| Compound | Symmetry | Case | Theory | Result |
|---|---|---|---|---|
| SnZrScC | P6₃mc, No. 186 | - | MACE-MPA-0 (machine-learned potential) | G_VRH 75.90 GPa; Hill Young's modulus E_H 188.0 GPa; elastic tensor component C11 229.0 GPa; elastic tensor component C12 87.52 GPa; elastic tensor component C13 57.95 GPa; elastic tensor component C33 216.3 GPa |
| InGa4As4Bi | Imm2 | - | PBEsol | G_VRH 30.96 GPa; Hill Young's modulus E_H 78.97 GPa; ν_H 0.275; v_L (polycrystal) 4.116 km/s; transverse elastic wave velocity in the polycrystal 2.292 km/s; Debye temperature derived from elastic moduli 258.4 K |
| Cr₂Cu₂Sr₂TeS₅ | Pm, No. 6 | - | r2SCAN | G_VRH 33.75 GPa; Hill Young's modulus E_H 85.54 GPa; maximum atom-resolved spin moment 3.022 μ_B; ν_H 0.267; v_L (polycrystal) 4.789 km/s; transverse elastic wave velocity in the polycrystal 2.698 km/s |
| Ge₂AsP | Aem2, No. 39 | superlattice period 2 + 2 | PET-OMat-S (machine-learned potential) | G_VRH 31.64 GPa; Hill Young's modulus E_H 81.59 GPa; ν_H 0.289; v_L (polycrystal) 4.487 km/s; transverse elastic wave velocity in the polycrystal 2.443 km/s; Debye temperature derived from elastic moduli 300.6 K |
| LaNa₂SbTe₂S₂ | P2/m, No. 10 | - | r2SCAN | G_VRH 20.97 GPa; Hill Young's modulus E_H 52.04 GPa; ν_H 0.241; v_L (polycrystal) 3.725 km/s; transverse elastic wave velocity in the polycrystal 2.176 km/s; Debye temperature derived from elastic moduli 233.0 K |
| Zn₂HgCdS₄ | Pm, No. 6 | - | PBEsol | G_VRH 23.97 GPa; Hill Young's modulus E_H 64.37 GPa; ν_H 0.343; v_L (polycrystal) 4.306 km/s; transverse elastic wave velocity in the polycrystal 2.105 km/s |
| Al₅Rh₄Ta | P4/mmm, No. 123 | - | PET-OMAD-S (machine-learned potential) | G_VRH 95.82 GPa; Hill Young's modulus E_H 244.9 GPa; elastic tensor component C11 309.4 GPa; elastic tensor component C12 114.5 GPa; elastic tensor component C13 138.0 GPa; elastic tensor component C33 256.2 GPa |
| GaTlMg₂Li₂O₆ | C2, No. 5 | - | MACE-MPA-0 (machine-learned potential) | G_VRH 65.68 GPa; Hill Young's modulus E_H 165.0 GPa; ν_H 0.257; v_L (polycrystal) 5.872 km/s; transverse elastic wave velocity in the polycrystal 3.360 km/s; Debye temperature derived from elastic moduli 511.0 K |